Simulation summary

Crystal & Space group & Theory & Result \\
\hline
Ir1 K1 Mn1 O6 & P312 & r2SCAN meta-GGA & sizes of spin moments (with spin-orbit coupling, Mn) 2.30 μB; sizes of spin moments (with spin-orbit coupling, Ir) 0.59 μB \\
Cl6 K1 Pu1 Sr1 & P$\bar{3}$1c & r2SCAN+U & sizes of spin moments (with spin-orbit coupling, Pu) 4.56 μB; net spin moment (with spin-orbit coupling) 4.86 μB per formula unit \\
Hf9Mo4Fe & P63/mmc & r2SCAN meta-GGA & sizes of spin moments (with spin-orbit coupling, Fe) 0.84 μB; net spin moment (with spin-orbit coupling) 0.86 μB per formula unit \\
Au4 Cd2 Ce1 & I4/mmm & r2SCAN meta-GGA & sizes of spin moments (with spin-orbit coupling, Ce) 0.97 μB \\
Ag1 Ni2 Pt3 & P4/mmm & r2SCAN meta-GGA & sizes of spin moments (with spin-orbit coupling, Ni) 1.02 μB; net spin moment (with spin-orbit coupling) 2.84 μB per formula unit \\
Ag1 O4 Pu1 & Cmmm & r2SCAN meta-GGA & sizes of spin moments (with spin-orbit coupling, Pu) 1.22 μB \\
La2Ni5Pt5 & Pmmm & r2SCAN meta-GGA & sizes of spin moments (with spin-orbit coupling, Ni) 0.66 μB; sizes of spin moments (with spin-orbit coupling, Pt) 0.13 μB; net spin moment (with spin-orbit coupling) 3.36 μB per formula unit \\
CuMnGaTe4 & P4122 & r2SCAN+rVV10 & sizes of spin moments (with spin-orbit coupling, Mn) 3.70 μB; net spin moment (with spin-orbit coupling) 3.21 μB per formula unit \\